Q: What does r²SCAN give for a dilute Sn solute in TiTaN2 (space group P4/mmm) (remark: it replaces Ta; with a chemical potential of -1.56 eV for the replaced atom)?
A: The E_sol relative to the pure solute element is 3.48 eV.

Q: What does a dielectric-dependent hybrid + spin-orbit coupling give for the SrZrO₃–LaScO₃ heterointerface grown on KTaO₃(001)?
A: The band offset VBM(SrZrO₃) − VBM(LaScO₃) is -0.558 eV, the theoretical energy gap of SrZrO₃ is 5.897 eV and the theoretical energy gap of LaScO₃ is 6.200 eV.

Task: estimate the r2SCAN+rVV10 result for TaLiRb₂Te₄ (space group Fddd).
Answer: magnitude of the Li quadrupole coupling constant 0.058 MHz, highest-frequency Li NQR line 0.030 MHz, EFG tensor eigenvalue V_zz for Ta -4.34 ×10²¹ V/m², EFG asymmetry (Ta) 0.88, magnitude of the Ta quadrupole coupling constant 333 MHz and highest-frequency Ta NQR line 65.4 MHz

Q: What does PBEsol+D3(BJ) give for a neutral Al vacancy (5-fold site) in Sr2Ag4ZnAl3 (space group P-4m2) (40-atom cell)?
A: The density of electronic states g(E) within roughly 0.4 eV on either side of the Fermi level is 0.532 states/eV per atom.

Q: What does HSE06 + spin-orbit coupling give for p-type carriers in zinc monoselenide (ZnSe)?
A: The maximum S²σ/τ at room temperature is 6.7 ×10¹⁰ W/(m K² s), the maximum S²σ/τ at 600 K is 25 ×10¹⁰ W/(m K² s) and the maximum S²σ/τ at 900 K is 52 ×10¹⁰ W/(m K² s).

Task: estimate the r2SCAN+rVV10 result for Bi₂Pd₂La (space group P4/nmm).
Answer: unscreened plasma energy of the conduction electrons 3.85 eV, smallest eigenvalue of the unscreened plasma frequency tensor 3.32 eV, ħω of the lowest plasmon 11.22 eV, solar absorptance α_s (opaque) 44 %, visible light transmission (VLT) through a 10 nm film 27 % and width of the hyperbolic frequency range 0.00 eV

Q: What does DD-RSH-CAM give for substitutional N on the O site in Bi₂BaB₄O₁₀ (space group P2₁/c) (site 4e at 0.13 0.66 0.4)?
A: The E(1+/3+) - E_VBM is 0.64 eV, the E_CBM - E(1+/3+) is 5.24 eV, the E(0/1+) - E_VBM is 1.07 eV, the donor ionization energy (0/1+) is 4.81 eV, the acceptor ionization energy (1-/0) is 2.73 eV and the E_CBM - E(1-/0) is 3.15 eV.

Task: estimate the RPA+ on HSE06's orbitals result for migration of the O interstitial in indium monophosphide (InP) (net charge 0).
Answer: energy barrier for migration in three dimensions 2.29 eV

Q: What does r2SCAN + spin-orbit coupling give for holes in HgP2 (space group Pna21)?
A: The maximum S²σ/τ at room temperature is 17 ×10¹⁰ W/(m K² s), the maximum S²σ/τ at 600 K is 50 ×10¹⁰ W/(m K² s) and the maximum S²σ/τ at 900 K is 76 ×10¹⁰ W/(m K² s).

Task: estimate the r2SCAN+rVV10 shifted to the HSE06 gap result for Ba4Ga4SnSe12 (space group P-421c).
Answer: theoretical absorption onset energy minus bandgap 0.04 eV, photon energy at which the direct absorption coefficient reaches 10 μm⁻¹ 3.04 eV, 589 nm absorption coefficient due to k-conserving transitions 0.00 per μm and limiting efficiency of a 0.5-micrometre-thick solar cell based on the direct absorption spectrum 12.4 %

Q: What does r²SCAN give for GaMg₄Sc₅ (space group P4/mmm)?
A: The N_3d(E_F) of Sc in states/(eV·Sc atom) is 1.21, the N_4s(E_F) of Ga in states/(eV·Ga atom) is 0.017 and the N_4p(E_F) of Ga in states/(eV·Ga atom) is 0.25.

Q: What does r²SCAN give for AgCu₇ (space group P4/mmm) (remark: without LO-TO splitting)?
A: The highest Γ-point phonon frequency is 249 cm⁻¹.

Q: What does SevenNet-l3i5 (machine-learned potential) give for Ga₂B₂AsP₃ (space group Pm)?
A: The lowest ω_opt(Γ) (< 0 if imaginary) is 87.71 cm⁻¹.

Task: estimate the the study of a defect (r2SCAN+rVV10, against HSE06's band edges) result for interstitial H in Sn2O3 (space group R-3).
Answer: defect formation energy at mid-gap under the most favorable growth conditions 1.59 eV

Task: estimate the r2SCAN+rVV10 result for Ba2Ge2Te5 (space group Pna21).
Answer: modulus of elasticity in shear 18 GPa and E-modulus 44 GPa

Q: What does r²SCAN give for Ni₂Ti₄Zr (space group Cmmm)?
A: The Re(ε) at 633 nm is -5.7 and the absorptive part ε_2 of the complex permittivity for 633 nm light is 27.

Task: estimate the r2SCAN+U result for Pu₄Al₄O₁₁ (space group Pm).
Answer: total magnetic moment per atom 0.00 Bohr magnetons per atom

Task: estimate the r²SCAN result for α-quartz-type boron arsenate (at 600 K).
Answer: κ_lat 5.2 W/(m K), κ_L (isotopically pure) 5.2 W/(m K), lattice contribution to the thermal conductivity with 100 nm grains 3.7 W/(m K), thermal diffusivity due to phonons 1.5 mm²/s, volumetric heat capacity at constant volume 3.37 MJ/(m³ K) and heat-capacity-weighted phonon–phonon linewidth in per cent of frequency 2.8

Q: What does r2SCAN shifted to the HSE06 gap give for Rb₂W₃O₁₂Te (space group P31c)?
A: The long-wavelength refractive index is 2.03, the electronic contribution to the dielectric constant is 4.14, the refractive index n (λ = 589 nm) is 2.10, the optical anisotropy Δn in the long-wavelength limit is 0.015, the birefringence value (Δn) at λ = 589 nm is 0.024 and the V_d is 23.

Task: estimate the r²SCAN result for MnNi7As2Te2 (space group I4/mmm).
Answer: N_3d(E_F) of Mn in states/(eV·Mn atom) 0.25, N_3d(E_F) of Ni in states/(eV·Ni atom) 0.46, N_4s(E_F) of As in states/(eV·As atom) 0.026, N_4p(E_F) of As in states/(eV·As atom) 0.30, N_5s(E_F) of Te in states/(eV·Te atom) 0.034 and N_5p(E_F) of Te in states/(eV·Te atom) 0.45

Q: What does r²SCAN give for Ag₃PdY₄ (space group P4/mmm)?
A: The optical absorption per unit volume of a small spherical particle in water between 400 and 700 nm is 35 μm²/μm³ and the optical absorption per unit volume of a small spherical particle in water between 700 and 1350 nm is 7.1 μm²/μm³.

Task: estimate the r²SCAN result for ZnPtAsO6 (space group P-31c).
Answer: theoretical band gap E_g of the nonmetallic spin channel 2.90 eV

Q: What does r²SCAN give for PtNi₄W (space group F-43m)?
A: The W 5d orbital occupancy per atom is 5.0, the barycentre of the filled part of the W 5d band referenced to the Fermi energy is -3.51 eV, the Ni 3d orbital occupancy per atom is 8.8, the barycentre of the filled part of the Ni 3d band referenced to the Fermi energy is -2.37 eV, the Pt 5d orbital occupancy per atom is 8.9 and the barycentre of the filled part of the Pt 5d band referenced to the Fermi energy is -4.11 eV.

Q: What does r2SCAN, Reuss's bound at 300 K give for PdIr₂Sc₄ (space group R-3m)?
A: The r2SCAN Reuss-averaged bulk modulus at room temperature is 123.2 GPa.

Task: estimate the r2SCAN+rVV10 with HSE06 band edges result for substitutional Fe on the Sc site in Sc₂CF₂ (space group P-3m1) (remark: further charges may be stable).
Answer: no. of unpaired electrons for defect charge 0 5 and no. of unpaired electrons for defect charge -1 4

Task: estimate the r2SCAN+rVV10 with HSE06 band edges result for a PbS(110)/RbErO₂(10-14) junction (remark: 4f levels left out).
Answer: band offset VBM(PbS) − VBM(RbErO₂) 1.91 eV

Q: What does r2SCAN+U give for BaMn2Am2O7 (space group I4/mmm)?
A: The Ba 5p orbital occupancy per atom is 5.9, the barycentre of the filled part of the Ba 5p band referenced to the Fermi energy is -12.16 eV, the Mn 3d orbital occupancy per atom is 4.9, the barycentre of the filled part of the Mn 3d band referenced to the Fermi energy is -4.41 eV, the Am 6d orbital occupancy per atom is 1.2 and the barycentre of the filled part of the Am 6d band referenced to the Fermi energy is -4.32 eV.

Task: estimate the r2SCAN + spin-orbit coupling result for BiBa₄AsO (space group I4mm) (remark: The undoped crystal's own electrons and holes change the coefficient by 10 μV/K or more up to 10¹⁸ per cm³ at 600 K and up to 10¹⁹ at 900 K, and the second set's often at heavier doping and lower temperature too. Those values hang on the gap, and on giving electrons and holes the same relaxation time. r2SCAN usually makes a gap too narrow. HSE06 gives these bands a gap of 0.70 eV).
Answer: undoped electrical conductivity over relaxation time along the a axis at room temperature 4.3e-05 ×10¹⁸ per Ω m s, undoped electrical conductivity over relaxation time along the a axis at 600 K 0.021 ×10¹⁸ per Ω m s, undoped electrical conductivity over relaxation time along the a axis at 900 K 0.21 ×10¹⁸ per Ω m s, c-axis electrical conductivity per relaxation time σ/τ of the undoped material at room temperature 6.9e-06 ×10¹⁸ per Ω m s, c-axis electrical conductivity per relaxation time σ/τ of the undoped material at 600 K 0.0032 ×10¹⁸ per Ω m s and c-axis electrical conductivity per relaxation time σ/τ of the undoped material at 900 K 0.029 ×10¹⁸ per Ω m s

Task: estimate the r²SCAN result for SnZrSc₂ (space group P4/mmm).
Answer: mean Bader charge on scandium atoms 1.10 e, mean Bader charge on zirconium atoms -0.08 e and mean Bader charge on tin atoms -2.13 e

Task: estimate the r2SCAN with HSE06 band edges result for substitutional K on the Ba site in TaLaBa₂O₆ (space group C2/m).
Answer: zero-phonon line (ZPL) for electron capture at q = 0 4.19 eV, Franck–Condon shift for electron capture at charge 0 1.40 eV, mean phonon energy E_ph for capture of an electron by the 0 charge state 52 meV, lower bound on the electron–phonon coupling strength (Huang–Rhys S) for electron capture at defect charge 0 26.9, classical electron capture barrier ΔE_b (initial charge 0) 1.39 eV and luminescence band maximum for radiative capture of an electron by the defect with charge 0 2.79 eV

Task: estimate the r²SCAN result for Bi₅SiS₄ (space group I4/m).
Answer: ΔH_f -0.04 eV per atom

Q: What does HSE06 give for Bi3TeCl7 (space group P3m1)?
A: The theoretical monolayer bandgap E_g is 3.21 eV.